Bi4 S1 Se1 Te4 in P2/m, -2.25% uniaxial strain along [010] by rev-vdW-DF2 (remark: doubtful: the gap is so narrow that the bands may be inverted) => mean electron mass 0.07 electron masses
Ba1 Mg1 Na2 O8 P2 in P-3, at 300 K by r2SCAN => lattice thermal conductivity within one 100 nm grain (a) 1.8 W/(m K), lattice thermal conductivity within one 100 nm grain (b) 1.8 W/(m K), lattice thermal conductivity within one 100 nm grain (c) 1.5 W/(m K)
Ta13Mo3 in Amm2, neutral He interstitial, 32-atom cell, Ta-rich by PBEsol => defect formation energy 3.44 eV
Ba2MgCu in R3m by PBEsol (remark: without LO-TO splitting) => top optical phonon 226 cm⁻¹
farringtonite (magnesium phosphate) by GW (G₀W₀@r2SCAN) => computed band gap 8.95 eV
Ba2GeP2 in P21/c, Ag substituting for Ge, 1 in 8 by r2SCAN => lattice constant a 8.645 Å, lattice constant b 9.583 Å, lattice constant c 7.566 Å, mean distance from the doped site to its 3 nearest neighbours 2.535 Å, change in volume per atom 0.434 %
Al1 Mn1 Si1 in I4mm by r2SCAN+rVV10 => density 5.15 g/cm³, energy above competing phases 30 meV/atom, cohesive energy 4.32 eV/atom
Ni1 P1 Zn1 in P4/nmm by HSE06 => lowest optical phonon at the zone centre (negative if imaginary) 96.94 cm⁻¹